Y4O5Cl2 [R-3m] by PET-MAD, harmonic, on a structure that the potential relaxed and DFT didn't => MLIP ratio of the top to the bottom of the first phonon gap (1 if gapless) 1.02, MLIP zero-point energy E$_{ZPE}$ 52.7 meV atom⁻¹, vibrational contribution to the entropy at T = 298 K (ML potential) 260 J/(mol K)
NaLuMnSc$_2$F$_{12}$ [P1] by PET-OMat, harmonic (on a structure that the potential relaxed and DFT didn't) => MLIP ratio of the top to the bottom of the first phonon gap (1 if gapless) 1, MLIP zero-point energy E$_{ZPE}$ 49.1 meV atom⁻¹, vibrational contribution to the entropy at T = 298 K (ML potential) 410 J/(mol K), harmonic phonon heat capacity at 298 K calculated with a machine-learned potential 364 J/(mol K)
Ir2GaGe [P21/m] by a learned potential, harmonic, on a structure that the potential relaxed and DFT didn't => MLIP ratio of the top to the bottom of the first phonon gap (1 if gapless) 1, MLIP zero-point energy E$_{ZPE}$ 31.4 meV atom⁻¹, vibrational contribution to the entropy at T = 298 K (ML potential) 132.0 J/(mol K)
ordered Zr$_3$Hg$_{0.5}$Cd$_{0.5}$ [P4/mmm] by PET-MAD, harmonic (on a structure that the potential relaxed and DFT didn't) => MLIP ratio of the top to the bottom of the first phonon gap (1 if gapless) 1, MLIP zero-point energy E$_{ZPE}$ 21.1 meV atom⁻¹, vibrational contribution to the entropy at T = 298 K (ML potential) 168.4 J/(mol K), harmonic phonon heat capacity at 298 K calculated with a machine-learned potential 97.2 J/(mol K)
BaPbCl$_4$ [P4/mmm] by a learned potential, harmonic, on a structure that the potential relaxed and DFT didn't => MLIP ratio of the top to the bottom of the first phonon gap (1 if gapless) 1, MLIP zero-point energy E$_{ZPE}$ 21.9 meV atom⁻¹, vibrational contribution to the entropy at T = 298 K (ML potential) 260.4 J/(mol K)
Rb$_4$LiBiSe [R3m] by PET-MAD, harmonic (on a structure that the potential relaxed and DFT didn't) => MLIP ratio of the top to the bottom of the first phonon gap (1 if gapless) 1.23, MLIP zero-point energy E$_{ZPE}$ 18.1 meV atom⁻¹, vibrational contribution to the entropy at T = 298 K (ML potential) 364.7 J/(mol K), harmonic phonon heat capacity at 298 K calculated with a machine-learned potential 168.7 J/(mol K)
K3Ba2Bi2H [I-4m2], element: Ba by PET-MAD, harmonic (on a structure that the potential relaxed and DFT didn't) => MLIP ratio of the top to the bottom of the first phonon gap (1 if gapless) 3.03, MLIP zero-point energy E$_{ZPE}$ 29.7 meV atom⁻¹, vibrational contribution to the entropy at T = 298 K (ML potential) 368.0 J/(mol K), harmonic phonon heat capacity at 298 K calculated with a machine-learned potential 182.4 J/(mol K), MLIP-predicted mean barium phonon frequency 61 1/cm, rms displacement of Ba along one axis at 298 K from a machine-learned potential 0.158 Å
Ag$_4$BaTeSe$_2$ [P4/mmm], element: Ba by PET-MAD, harmonic (on a structure that the potential relaxed and DFT didn't) => MLIP ratio of the top to the bottom of the first phonon gap (1 if gapless) 1, MLIP zero-point energy E$_{ZPE}$ 15.8 meV atom⁻¹, vibrational contribution to the entropy at T = 298 K (ML potential) 400.0 J/(mol K), harmonic phonon heat capacity at 298 K calculated with a machine-learned potential 196.0 J/(mol K), MLIP-predicted mean barium phonon frequency 68 1/cm, rms displacement of Ba along one axis at 298 K from a machine-learned potential 0.129 Å
RhPt2Al2 [I4/mmm] by PET-MAD, harmonic, on a structure that the potential relaxed and DFT didn't => MLIP ratio of the top to the bottom of the first phonon gap (1 if gapless) 1.4, MLIP zero-point energy E$_{ZPE}$ 35.7 meV atom⁻¹, vibrational contribution to the entropy at T = 298 K (ML potential) 161.0 J/(mol K)
LaY$_3$I$_2$Cl$_2$O$_{12}$ [P2$_1$2$_1$2], element: I by a learned potential, harmonic, on a structure that the potential relaxed and DFT didn't => MLIP ratio of the top to the bottom of the first phonon gap (1 if gapless) 1.09, MLIP zero-point energy E$_{ZPE}$ 66.7 meV atom⁻¹, vibrational contribution to the entropy at T = 298 K (ML potential) 408 J/(mol K), MLIP-predicted mean iodine phonon frequency 294 1/cm, rms displacement of I along one axis at 298 K from a machine-learned potential 0.060 Å
CsCdP [Cmcm] by a learned potential, harmonic, on a structure that the potential relaxed and DFT didn't => MLIP ratio of the top to the bottom of the first phonon gap (1 if gapless) 1.9, MLIP zero-point energy E$_{ZPE}$ 22.7 meV atom⁻¹, vibrational contribution to the entropy at T = 298 K (ML potential) 141.6 J/(mol K)
RbYS$_2$ [R3m] by a learned potential, harmonic, on a structure that the potential relaxed and DFT didn't => MLIP ratio of the top to the bottom of the first phonon gap (1 if gapless) 1.11, MLIP zero-point energy E$_{ZPE}$ 31.8 meV atom⁻¹, vibrational contribution to the entropy at T = 298 K (ML potential) 134.8 J/(mol K)
AlI$_3$ [P2$_1$/c] by a learned potential, harmonic, on a structure that the potential relaxed and DFT didn't => MLIP ratio of the top to the bottom of the first phonon gap (1 if gapless) 1.44, MLIP zero-point energy E$_{ZPE}$ 24.4 meV atom⁻¹, vibrational contribution to the entropy at T = 298 K (ML potential) 190.8 J/(mol K); vs observed: standard entropy = 200 J/(mol K) (298 K)
BaCd$_2$P$_2$ [P-3m1] by a learned potential, harmonic, on a structure that the potential relaxed and DFT didn't => MLIP ratio of the top to the bottom of the first phonon gap (1 if gapless) 1.38, MLIP zero-point energy E$_{ZPE}$ 28.8 meV atom⁻¹, vibrational contribution to the entropy at T = 298 K (ML potential) 185.0 J/(mol K)
Bi2Al2Cr2O9 [Pbam] by a learned potential, harmonic, on a structure that the potential relaxed and DFT didn't => MLIP ratio of the top to the bottom of the first phonon gap (1 if gapless) 1.08, MLIP zero-point energy E$_{ZPE}$ 75.2 meV atom⁻¹, vibrational contribution to the entropy at T = 298 K (ML potential) 266 J/(mol K)
ThZrSn [I4/mmm] by PET-OMat, harmonic (on a structure that the potential relaxed and DFT didn't) => MLIP ratio of the top to the bottom of the first phonon gap (1 if gapless) 1, MLIP zero-point energy E$_{ZPE}$ 20.3 meV atom⁻¹, vibrational contribution to the entropy at T = 298 K (ML potential) 129.6 J/(mol K), harmonic phonon heat capacity at 298 K calculated with a machine-learned potential 72.9 J/(mol K)
rock-salt YSe [Fm-3m] by a learned potential, harmonic, on a structure that the potential relaxed and DFT didn't => MLIP ratio of the top to the bottom of the first phonon gap (1 if gapless) 1.27, MLIP zero-point energy E$_{ZPE}$ 26.7 meV atom⁻¹, vibrational contribution to the entropy at T = 298 K (ML potential) 74.6 J/(mol K)
Li$_3$VO$_4$ [Cmcm] by PET-MAD, harmonic (on a structure that the potential relaxed and DFT didn't) => MLIP ratio of the top to the bottom of the first phonon gap (1 if gapless) 1.37, MLIP zero-point energy E$_{ZPE}$ 77.9 meV atom⁻¹, vibrational contribution to the entropy at T = 298 K (ML potential) 127.2 J/(mol K), harmonic phonon heat capacity at 298 K calculated with a machine-learned potential 141.6 J/(mol K)
Pt$_4$CuGaGe [P4/mmm] by a learned potential, harmonic, on a structure that the potential relaxed and DFT didn't => MLIP ratio of the top to the bottom of the first phonon gap (1 if gapless) 1.04, MLIP zero-point energy E$_{ZPE}$ 26.9 meV atom⁻¹, vibrational contribution to the entropy at T = 298 K (ML potential) 259.7 J/(mol K)
PbZrF$_8$ [Pc] by PET-MAD, harmonic (on a structure that the potential relaxed and DFT didn't) => MLIP ratio of the top to the bottom of the first phonon gap (1 if gapless) 1, MLIP zero-point energy E$_{ZPE}$ 52.3 meV atom⁻¹, vibrational contribution to the entropy at T = 298 K (ML potential) 232 J/(mol K), harmonic phonon heat capacity at 298 K calculated with a machine-learned potential 210 J/(mol K)
ordered Ta$_{0.5}$Nb$_{0.5}$NI [Pmm2] by PET-MAD, harmonic, on a structure that the potential relaxed and DFT didn't => MLIP ratio of the top to the bottom of the first phonon gap (1 if gapless) 1.8, MLIP zero-point energy E$_{ZPE}$ 47.0 meV atom⁻¹, vibrational contribution to the entropy at T = 298 K (ML potential) 93.0 J/(mol K)
KLa$_2$CuTeS$_3$ [Cmcm], element: Cu by a learned potential, harmonic, on a structure that the potential relaxed and DFT didn't => MLIP ratio of the top to the bottom of the first phonon gap (1 if gapless) 1.06, MLIP zero-point energy E$_{ZPE}$ 27.0 meV atom⁻¹, vibrational contribution to the entropy at T = 298 K (ML potential) 308.8 J/(mol K), MLIP-predicted mean copper phonon frequency 95 1/cm, rms displacement of Cu along one axis at 298 K from a machine-learned potential 0.145 Å
RbTlNi$_3$S$_4$ [Fmm2], element: Ni by PET-MAD, harmonic (on a structure that the potential relaxed and DFT didn't) => MLIP ratio of the top to the bottom of the first phonon gap (1 if gapless) 1.06, MLIP zero-point energy E$_{ZPE}$ 35.4 meV atom⁻¹, vibrational contribution to the entropy at T = 298 K (ML potential) 315.0 J/(mol K), harmonic phonon heat capacity at 298 K calculated with a machine-learned potential 205.2 J/(mol K), MLIP-predicted mean nickel phonon frequency 196 1/cm
GdIrBeH$_2$ [P6$_3$/mmc], element: H by a learned potential, harmonic, on a structure that the potential relaxed and DFT didn't => MLIP ratio of the top to the bottom of the first phonon gap (1 if gapless) 2.71, MLIP zero-point energy E$_{ZPE}$ 114.3 meV atom⁻¹, vibrational contribution to the entropy at T = 298 K (ML potential) 103.0 J/(mol K), MLIP-predicted mean hydrogen phonon frequency 1222 1/cm, rms displacement of H along one axis at 298 K from a machine-learned potential 0.141 Å